r2SCAN meta-GGA predicts that BaMg2S3 (Immm) has a unit cell volume (12 atoms) of 276.8 Å³.

r²SCAN+rVV10 predicts that germanium(II) fluoride (P2₁3, cubic) has a cell volume of 198.4 Å³ and a number of atoms in the cell of 12.